Computed values

1. tetragonal LaCoIrSi2 [I-4m2, tetragonal]: r2SCAN meta-GGA density of states at the Fermi level with spin-orbit coupling 0.35 per eV per atom, cohesive energy including spin-orbit coupling 5.72 eV/atom
2. BaAg2SnSeS3 [P1]: r2SCAN and r2SCAN+rVV10 largest linear electro-optic coefficient 6.02 pm/V, largest product of the cubed refractive index and the Pockels coefficient 92.7 pm/V, maximum electro-optic figure of merit n³r/ε (ε along the field) 7.37 pm/V
3. orthorhombic Y4BiTe3 [Cmmm, orthorhombic]: r2SCAN+rVV10 resistivity–mean free path product along the worst axis 17.3 ×10⁻¹⁶ Ω m²
4. orthorhombic La11Mg9Co4 [Cmmm, orthorhombic]: r2SCAN meta-GGA E_f -0.05 eV/atom